DFT results

With DFT (LDA), we obtain for InTlSe2O6F2 (Pm) (remark: doubtful: the cell and its end members may not have kept one structure) an energy of mixing from InSeO3F and TlSeO3F in the P21/m structure of 6.169 meV/atom.